Calculated properties

Au₂RhLa₆C in P2₁/c | DFT-r2SCAN | bare plasma frequency ωpl 1.82 eV | √⟨v_F²⟩ 1.93 ×10⁵ m/s | ρλ 31.0 ×10⁻¹⁶ Ω m² | min. plasma freq. 1.72 eV | largest intraband plasma frequency 1.93 eV | product of bulk resistivity and mean free path (ρ0λ) along the optimal axis 28.8 ×10⁻¹⁶ Ω m²
In₄Au₃Ba₂Sb in P-4m2 | DFT-r2SCAN | bare plasma frequency ωpl 3.15 eV | √⟨v_F²⟩ 5.09 ×10⁵ m/s | ρλ 27.4 ×10⁻¹⁶ Ω m² | min. plasma freq. 1.51 eV | largest intraband plasma frequency 3.70 eV | product of bulk resistivity and mean free path (ρ0λ) along the optimal axis 20.2 ×10⁻¹⁶ Ω m²
Ca₅Si₇ in P-62m | DFT-r2SCAN | bare plasma frequency ωpl 2.54 eV | √⟨v_F²⟩ 4.80 ×10⁵ m/s | ρλ 37.6 ×10⁻¹⁶ Ω m² | min. plasma freq. 1.22 eV | largest intraband plasma frequency 4.04 eV | product of bulk resistivity and mean free path (ρ0λ) along the optimal axis 15.3 ×10⁻¹⁶ Ω m²
Sc₇As₃ in P6₃mc | DFT-r2SCAN | bare plasma frequency ωpl 1.06 eV | √⟨v_F²⟩ 1.41 ×10⁵ m/s | ρλ 68.4 ×10⁻¹⁶ Ω m² | min. plasma freq. 0.77 eV | largest intraband plasma frequency 1.47 eV | product of bulk resistivity and mean free path (ρ0λ) along the optimal axis 37.1 ×10⁻¹⁶ Ω m²
Sr4AuBi2Sb2 in C2/m | r2SCAN+rVV10 | bare plasma frequency ωpl 1.86 eV | √⟨v_F²⟩ 7.27 ×10⁵ m/s | ρλ 107 ×10⁻¹⁶ Ω m² | min. plasma freq. 0.32 eV | largest intraband plasma frequency 3.11 eV | product of bulk resistivity and mean free path (ρ0λ) along the optimal axis 39.2 ×10⁻¹⁶ Ω m²
ZnCu₃ in Imm2 | DFT-r2SCAN | bare plasma frequency ωpl 8.08 eV | √⟨v_F²⟩ 10.8 ×10⁵ m/s | ρλ 8.35 ×10⁻¹⁶ Ω m² | min. plasma freq. 7.88 eV | largest intraband plasma frequency 8.29 eV | product of bulk resistivity and mean free path (ρ0λ) along the optimal axis 8.16 ×10⁻¹⁶ Ω m²
V₅B₂P in I4/mcm | DFT-r2SCAN | bare plasma frequency ωpl 2.81 eV | √⟨v_F²⟩ 3.51 ×10⁵ m/s | ρλ 23.0 ×10⁻¹⁶ Ω m² | min. plasma freq. 2.73 eV | largest intraband plasma frequency 2.96 eV | product of bulk resistivity and mean free path (ρ0λ) along the optimal axis 20.8 ×10⁻¹⁶ Ω m²
InCu₂SrS₄ in I-42m | DFT-r2SCAN | bare plasma frequency ωpl 2.20 eV | √⟨v_F²⟩ 2.79 ×10⁵ m/s | ρλ 31.7 ×10⁻¹⁶ Ω m² | min. plasma freq. 1.17 eV | largest intraband plasma frequency 2.57 eV | product of bulk resistivity and mean free path (ρ0λ) along the optimal axis 23.9 ×10⁻¹⁶ Ω m²